- AlB2P3 in No. 36: LDA cell volume 331.9 Å³, number of atoms in the cell 24
- Pt2Si3 in No. 164: PBE cell volume (5 atoms) 81.41 Å³, volume per atom 16.28 Å³
- La3NbSb5 in No. 193: r²SCAN+rVV10 cell volume 497.5 Å³, number of atoms in the cell 18
- GaH12In3 in No. 166: r²SCAN cell volume (hexagonal axes) 747.9 Å³, number of formula units Z 3
- Zr2As3Se in P4mm: r²SCAN+rVV10 cell volume 116.0 Å³, number of atoms in the cell 6, volume per atom 19.33 Å³
- CrPt2W in No. 12: PBEsol cell volume (Z = 2) 114.5 Å³
- CaO6SrZr2 in No. 26: rigid-ion Morse (force field) cell volume 269.5 Å³, number of formula units Z 2
- CoPt in No. 221: PBE cell volume (Z = 1) 27.33 Å³, volume per atom 13.67 Å³
- C15 Al2Yb: PBEsol cell volume 472.3 Å³, number of formula units Z 8
- LiTaO2 in P63/mmc: AM05 cell volume 75.27 Å³, number of atoms in the cell 8
- SSc2Se2 in No. 71: PET-OMAD-S (machine-learned potential) cell volume (Z = 2) 222.1 Å³
- AuLiScSn in No. 216: r²SCAN+SOC cell volume 294.3 Å³, number of formula units Z 4
- BiIn in No. 129: r²SCAN+rVV10 cell volume 122.3 Å³, number of atoms in the cell 4
- Fe2MoO6 in No. 8: r²SCAN+U cell volume 493.2 Å³, number of atoms in the cell 36, volume per atom 13.70 Å³
- AlAs2B in No. 25: r²SCAN+D3(BJ) cell volume 353.6 Å³, number of atoms in the cell 16, volume per atom 22.10 Å³
- Ca2LaNbO6 in No. 12: PBEsol cell volume (20 atoms) 281.1 Å³
- K2SnHfTeSe3 in Pm: mBEEF cell volume 241.7 Å³, number of formula units Z 1
- Co4HfLi6Ti5 in No. 38: MACE-MPA-0 (machine-learned potential) cell volume 487.9 Å³, number of formula units Z 2
- Au3NbSe3Te in No. 160: r²SCAN cell volume (hexagonal axes, Z = 3) 684.4 Å³
- FeIrSi2 in P4/mmm: mBEEF cell volume 46.29 Å³, number of formula units Z 1
- CdK2P2Zn in No. 187: r²SCAN cell volume 156.9 Å³, number of formula units Z 1
- CsLaS2 in No. 166: PBEsol cell volume (hexagonal axes, Z = 3) 378.2 Å³
- CdMgPd3Si in No. 160: vdW-DF3-opt2 cell volume (hexagonal axes) 292.6 Å³, number of formula units Z 3
- N2ScTa in No. 194: LDA cell volume (8 atoms) 82.21 Å³, volume per atom 10.28 Å³
- As3GaIn2 in No. 156: LDA cell volume 155.0 Å³, number of formula units Z 1, volume per atom 25.83 Å³
- La3LuSe6 in No. 58: r²SCANh cell volume (Z = 4) 1096 Å³
- GaInO3 in No. 140: PET-OMat-S (machine-learned potential) cell volume (Z = 4) 226.1 Å³
- GaPt2 in No. 225: r²SCAN cell volume 196.9 Å³, number of atoms in the cell 12
- B4Dy2Gd2Ni13 in No. 65: PBE+U cell volume (Z = 2) 567.4 Å³
- hcp Mg in No. 194: LDA cell volume 43.11 Å³, number of atoms in the cell 2
- NbNiV in No. 74: r²SCAN cell volume (12 atoms) 166.8 Å³
- SnC7 in P-43m: PBEsol cell volume 63.68 Å³, number of formula units Z 1